Calculated properties

RPBE gives La3Se4 in I-43d a conventional cell volume of 776.7 Å³, a number of formula units Z of 4 and a volume per atom of 27.74 Å³.
PBEsol gives AuCo4Cu5Hf6 in Amm2 a cell volume of 486.6 Å³, a number of atoms in the cell of 32 and a volume per atom of 15.21 Å³.
PBEsol predicts that LaRuSi3 in I4mm has a volume of the unit cell of 177.0 Å³, a number of atoms in the cell of 10 and a volume per atom of 17.70 Å³.
EAM (force field) gives CoPtNi2 in P2/m a unit cell volume of 46.49 Å³, a number of atoms in the cell of 4 and a volume per atom of 11.62 Å³.